{"compound": "La3Rh3Te4", "space_group": "I-43d, cubic", "method": "DFT (r2SCAN)", "mean atoms-in-molecules (AIM) charge on La [e]": 1.57, "mean atoms-in-molecules (AIM) charge on Rh [e]": -0.73, "mean atoms-in-molecules (AIM) charge on Te [e]": -0.63}
{"compound": "C20H15AuN2Sn", "space_group": "C2/c, monoclinic", "method": "r2SCAN+rVV10", "calculated energy band gap [eV]": 4.06}
{"compound": "LuNi3Si2", "space_group": "P6/mmm, hexagonal", "system": "+1.5% isotropic strain within the (0001) plane", "method": "PET-OMAD-S (machine-learned potential)", "volume [Å3/atom]": 13.5}
{"compound": "Zr6MnGe2", "space_group": "P-62m, hexagonal", "method": "DFT (r2SCAN)", "T_Curie [K]": 286}
{"compound": "MgZr", "space_group": "Pm-3m, cubic", "method": "DFT (r2SCAN)", "ΔE_f [eV/atom]": 0.08}
{"compound": "K5NaCe2(SO4)6", "space_group": "C2/m, monoclinic", "method": "r2SCAN+U", "VB1–VB2 splitting in the spin channel of the VBM [eV]": 0.00, "depth of the opposite-spin valence-band top below the VBM [eV]": 2.09}
{"compound": "RaFeIO6", "space_group": "P312, trigonal", "method": "DFT (r2SCAN)", "minimum iodine–oxygen bond distance d_min [Å]": 1.89, "minimum iron–oxygen bond distance d_min [Å]": 2.03, "minimum radium–oxygen bond distance d_min [Å]": 2.77}
{"compound": "cubic tantalum(110) grown on cubic potassium magnesium fluoride (100)", "method": "r2SCAN+rVV10", "shortest interatomic distance across the interface [Å]": 2.34, "interface dipole potential [eV]": 2.28}